Simulation summary

| crystal | symmetry | case | functional | result |
|---|---|---|---|---|
| Sc$_4$Ru$_3$Ag | R-3m | 99Ru Mössbauer resonance | r²SCAN | average Mössbauer isomer shift (IS) referenced to ruthenium metal -0.13 mm/s |
| Ta2Nb3Ru2 | C2/m | - | r²SCAN | cell volume per atom 17 Å³/atom |
| Li2PaPuCl8 | P-1 | - | r2SCAN+rVV10 | protactinium site moment 1.24 μB; plutonium site moment 5.14 μB |
| PbMgMn$_2$Cl$_8$ | P2/m | - | r2SCAN+U+rVV10 | spacing between the uppermost valence band and the next one of like spin 0.06 eV |